Simulation summary

| Crystal | Space group | Case | Functional | Electron effective mass m* [m_e] | lab value |
|---|---|---|---|---|---|
| α-As₂Te₃ | - | uniaxial strain ∥ [001]: +3% | PBEsol+D3 | 0.10 | unstrained As2Te3 (C2/m): electron mass 0.36 m_e (300 K) |
| monoclinic Ag₂CdSiSSe₃ | Cm | - | DFT-LDA | 0.09 | - |
| B2NP | P-4m2 | - | rev-vdW-DF2 | 0.28 | - |
| rhombohedral Zn₂Ga₃AlO₈ | R3̄m | - | DFT (PBEsol) | 0.26 | - |